According to r²SCAN+rVV10, cubic ScSb(100) grown on cubic Cu(111), lattice match 2 has a work of separation W_sep of 1.86 J m⁻², a shortest film–substrate distance of 2.54 Å and a contact potential of -0.613 eV.
According to r²SCAN+rVV10, Pnnm RuP2(101) on Fd-3m Ge(110), fit 2 has a work of separation W_sep of 2.05 J m⁻², a shortest film–substrate distance of 2.32 Å and an interface dipole barrier of 0.380 eV.
At the r²SCAN+rVV10 level, trigonal Ta2C(0001) grown on tetragonal BaO2(001) (remark: this method failed a lab check: work of separation) shows a work of separation W_sep of 5.72 J m⁻².
At the r²SCAN+rVV10 level, tetragonal Cu2CdSnTe4(101) grown on tetragonal SnO2(110) shows a work of separation W_sep of 1.16 J m⁻², a shortest film–substrate distance of 1.99 Å and an interface dipole barrier of -1.08 eV.
At the r²SCAN+rVV10 level, cubic ZnSe(100) grown on cubic MgS(100) shows a work of separation W_sep of 0.425 J m⁻², a shortest film–substrate distance of 2.44 Å and an interface dipole barrier of 0.874 eV.
According to r²SCAN+rVV10, tetragonal SnO2(101) grown on orthorhombic FeSe2(001) has a work of separation W_sep of 1.29 J m⁻², a shortest film–substrate distance of 1.82 Å and an interface dipole barrier of 1.37 eV.
At the r²SCAN+rVV10 level, tetragonal TaO2(100) grown on cubic CoSi2(111) shows a work of separation W_sep of 1.36 J m⁻² and a shortest film–substrate distance of 1.71 Å.
According to r²SCAN+rVV10, rhombohedral BaSnF6(11-20) grown on cubic C(100), lattice match 2 has a work of separation W_sep of 0.287 J m⁻², a shortest film–substrate distance of 2.75 Å and an interface dipole barrier of 0.0937 eV.
According to r²SCAN+rVV10, orthorhombic Rb2PtS2(011) grown on monoclinic As2Te3(201) has a work of separation W_sep of 0.270 J m⁻², a shortest film–substrate distance of 3.41 Å and an interface dipole barrier of -1.51 eV.
At the r²SCAN+rVV10 level, cubic Co2FeAl(100) grown on tetragonal Ba2SnO4(001) (remark: this method failed a lab check: work of separation) shows a work of separation W_sep of 1.40 J m⁻².
According to r²SCAN+rVV10, Fd-3m PrMg2(111) on I4/mcm Ir3Si(101) has a work of separation W_sep of 3.70 J m⁻², a shortest film–substrate distance of 2.63 Å and a contact potential of -1.92 eV.
At the r²SCAN+rVV10 level, R3m NiS(02-21) on Pm-3m Ca3SnO(110) (remark: this method failed a lab check: work of separation) shows a work of separation W_sep of 1.66 J m⁻².
According to r²SCAN+rVV10, P63/mcm Ti5Si3(0001) on C2/c YNbO4(22-1) (remark: this method failed a lab check: work of separation) has a work of separation W_sep of 2.10 J m⁻².
According to r²SCAN+rVV10, cubic SiGe(110) grown on monoclinic Cu2GeSe3(010) has a work of separation W_sep of 1.99 J m⁻², a shortest film–substrate distance of 2.32 Å and an interface dipole barrier of -0.0601 eV.
At the r²SCAN+rVV10 level, hexagonal CuScO2(11-22) grown on cubic Si(110), lattice match 4 shows a work of separation W_sep of 2.02 J m⁻², a shortest film–substrate distance of 1.68 Å and an interface dipole barrier of -0.950 eV.
At the r²SCAN+rVV10 level, orthorhombic RuSb2(010) grown on tetragonal GeO2(110) shows a work of separation W_sep of 0.59 J m⁻², a shortest film–substrate distance of 2.09 Å and an interface dipole barrier of -0.67 eV.
At the r²SCAN+rVV10 level, tetragonal Si3Ge(210) [diamond structure (310)] grown on monoclinic Al2O3(100) shows a work of separation W_sep of 0.59 J m⁻², a shortest film–substrate distance of 1.78 Å and an interface dipole barrier of 1.08 eV.
At the r²SCAN+rVV10 level, R-3m Ba3As2O8(01-15) on Fm-3m BaO(100), fit 2 shows a work of separation W_sep of 0.566 J m⁻², a shortest film–substrate distance of 2.49 Å and an interface dipole barrier of 0.818 eV.
According to r²SCAN+rVV10, rhombohedral ZnGeO3(0001) grown on cubic InP(111)B has a work of separation W_sep of 1.25 J m⁻², a shortest film–substrate distance of 2.06 Å and an interface dipole barrier of 0.294 eV.
According to r²SCAN+rVV10, bilayer ZrNCl has an ideal work of separation of 0.242 J m⁻², a shear stiffness of 11.4 GPa/nm and a vdW gap between facing atomic planes of 3.01 Å.
At the r²SCAN+rVV10 level, orthorhombic Co2Si(100) grown on cubic Cs2SnCl6(100) (remark: this method failed a lab check: work of separation) shows a work of separation W_sep of 0.52 J m⁻².
At the r²SCAN+rVV10 level, trigonal CdAs2O6(10-11) grown on trigonal SnS2(0001) shows a work of separation W_sep of 0.307 J m⁻², a shortest film–substrate distance of 2.87 Å and an interface dipole barrier of 0.364 eV.
At the r²SCAN+rVV10 level, cubic Rb2O(111) grown on monoclinic Bi2In4S9(100) shows a work of separation W_sep of 0.326 J m⁻², a shortest film–substrate distance of 3.19 Å and an interface dipole barrier of -3.48 eV.
At the r²SCAN+rVV10 level, hexagonal WSe2(0001) grown on trigonal Ba5Ta4O15(0001) shows a work of separation W_sep of 0.382 J m⁻², a shortest film–substrate distance of 3.45 Å and an interface dipole barrier of 0.364 eV.
According to r²SCAN+rVV10, cubic Sr3BiN(110) grown on trigonal Ba3MgNb2O9(11-20) has a work of separation W_sep of 0.741 J m⁻² and a shortest film–substrate distance of 2.48 Å.
According to r²SCAN+rVV10, P6/mmm YCo5(11-21) on P42/mnm IrO2(110) has a work of separation W_sep of 3.90 J m⁻², a shortest film–substrate distance of 1.84 Å and a contact potential of -2.00 eV.
At the r²SCAN+rVV10 level, R-3m Ge4As2Te7(0001) on Pnma YScO3(110) shows a work of separation W_sep of 0.38 J m⁻² and a shortest film–substrate distance of 2.90 Å.
At the r²SCAN+rVV10 level, P42/nmc Nb4O5(100) on Fm-3m Al(110) shows a work of separation W_sep of 2.94 J m⁻², a shortest film–substrate distance of 1.82 Å and a contact potential of -0.415 eV.
At the r²SCAN+rVV10 level, monoclinic As2Te3(100) grown on cubic K2Te(111) shows a work of separation W_sep of 0.229 J m⁻², a shortest film–substrate distance of 3.42 Å and an interface dipole barrier of 0.900 eV.
At the r²SCAN+rVV10 level, R-3m Ba2NF(01-12) on P63/mmc MoTe2(0001), fit 2 shows a work of separation W_sep of 0.457 J m⁻² and a shortest film–substrate distance of 3.54 Å.
At the r²SCAN+rVV10 level, tetragonal TiAl3(001) grown on tetragonal Hf3Ge(100) shows a work of separation W_sep of 3.31 J m⁻², a shortest film–substrate distance of 2.57 Å and a contact potential of 0.62 eV.
According to r²SCAN+rVV10, cubic Xe(111) grown on monoclinic NiPS3(001) has a work of separation W_sep of 0.154 J m⁻², a shortest film–substrate distance of 3.90 Å and an interface dipole barrier of -0.0574 eV.